| crystal | symmetry | case | functional | remark | result |
|---|---|---|---|---|---|
| TaIrCo4 | F-43m, #216 | +0.75% biaxial strain parallel to (001) | PBEsol+DMFT | - | largest long-lived d-shell local moment in the paramagnetic state 0.544 μB; largest instantaneous d-shell magnetic moment 1.526 μB; mass enhancement m*/m 1.742 |
| hexagonal MoTe2 | - | - | PBEsol+DMFT | - | largest long-lived d-shell local moment in the paramagnetic state 0.072 μB; largest instantaneous d-shell magnetic moment 1.785 μB |
| Ta4Co7Ag | R-3m, #166 | - | PBEsol+DMFT | - | largest long-lived d-shell local moment in the paramagnetic state 0.312 μB; largest instantaneous d-shell magnetic moment 1.508 μB |
| SrMnSb2 | P4/nmm, #129 | tin on the antimony site (8-fold site), sublattice concentration 1/16 | PBEsol+DMFT | not the ground state | largest long-lived d-shell local moment in the paramagnetic state 3.949 μB; largest instantaneous d-shell magnetic moment 4.028 μB |
| Mo5Ni6Al | Immm, #71 | keeping the Fe5Ni6Al lattice | PBEsol+DMFT | - | largest long-lived d-shell local moment in the paramagnetic state 0.135 μB; largest instantaneous d-shell magnetic moment 1.727 μB; mass enhancement m*/m 1.219 |
| PtCoSn | C2/m, #12 | - | PBEsol+DMFT | - | largest long-lived d-shell local moment in the paramagnetic state 0.829 μB; largest instantaneous d-shell magnetic moment 1.520 μB; mass enhancement m*/m 2.105 |
| CaInVF6 | P312, #149 | under uniaxial strain of -0.75% in the [0001] direction | PBEsol+DMFT | - | largest long-lived d-shell local moment in the paramagnetic state 1.964 μB; largest instantaneous d-shell magnetic moment 2.081 μB |
| La3Co3Sb | P63/m, #176 | - | PBEsol+DMFT | - | largest long-lived d-shell local moment in the paramagnetic state 0.582 μB; largest instantaneous d-shell magnetic moment 1.543 μB |